Simulation summary

formula, symmetry, theory, remark, magnetic moment [μB/formula unit]
KMnI3, Pnma, HSE06, -, 0.00
Cs2Au2P2S6, C2/m, r2SCAN+rVV10, -, 0.00
MnGe2Se4, R-3m, r2SCAN+rVV10, -, 0.00
CuHfF6, R-3, PBEsol, another spin order may be lower, 1.00
U2Ni2In, P4/mbm, r2SCAN, other calculations of this phase find no net moment, 4.58
ZrVN2, P4/mmm, LDA, doubtful, 0.34
uranium diarsenide, P4/nmm, optB88-vdW, in its own antiferromagnetic order, 0.00
olivine-type calcium thiosilicate, -, HSE06, -, 0.00
V2Fe3IrBe2, Pn-3m, r2SCAN, -, 0.89
YFe2GeSi, I4mm, rMS-RPBEl, -, 1.79
HgIn2S4, Fd-3m, r2SCAN+rVV10, -, 0.00
tin telluride, P63/mmc, r2SCAN+rVV10, -, 0.00